crystal  symmetry  system  theory  remark  result
Pd(NO3)2  P21/c  Pd vacancy  HSE06 hybrid DFT  -  (0/-) CTL above the VBM 0.39 eV; (0/-) CTL below the CBM 3.15 eV; (-/2-) CTL above the VBM 1.90 eV; (-/2-) CTL below the CBM 1.64 eV
Mg3Si6P8  P4332  P vacancy, site 24e at 0.11 0.14 0.38  DD-RSH-CAM  -  (2+/+) CTL above the VBM 0.12 eV; (2+/+) CTL below the CBM 2.72 eV; (+/0) CTL above the VBM 1.45 eV; (+/0) CTL below the CBM 1.39 eV; (0/-) CTL above the VBM 1.56 eV; (0/-) CTL below the CBM 1.27 eV
orthorhombic TiGeO4  Cmmm, #65  vacancy on the oxygen sublattice, site 4h at 0.2 0 0.5  DD-RSH-CAM  further charges may be stable  (2+/+) CTL above the VBM 3.50 eV; (+/0) CTL above the VBM 3.69 eV
In2Te2Se  Cc  interstitial Te  HSE06 hybrid DFT  -  (2+/+) CTL above the VBM 0.41 eV; (2+/+) CTL below the CBM 1.28 eV; (+/0) CTL above the VBM 0.76 eV; (+/0) CTL below the CBM 0.93 eV
SrHg2O2Cl2  P21/c  Hg on Sr's site  HSE06 hybrid DFT  -  (2+/+) CTL above the VBM 0.08 eV; (2+/+) CTL below the CBM 3.00 eV; (+/0) CTL above the VBM 0.34 eV; (+/0) CTL below the CBM 2.75 eV
luzonite-type InGa3P4  -  silicon substitutional on gallium  r2SCAN with HSE06 band edges  -  (+/0) CTL above the VBM 2.03 eV; (+/0) CTL below the CBM 0.02 eV
cubic diamond (carbon)  -  carbon–beryllium complex (C_i–Be_C)  r2SCAN meta-GGA  Be_C–C_i(+2) has rearranged away from the named sites; Be_C–C_i(0) has rearranged away from the named sites  (2+/0) CTL above the VBM 2.28 eV
NH4CsF2  Pnma  interstitial F  r2SCAN with HSE06 band edges  -  (+/0) CTL above the VBM 2.30 eV; (+/0) CTL below the CBM 5.42 eV; (0/-) CTL above the VBM 2.85 eV; (0/-) CTL below the CBM 4.87 eV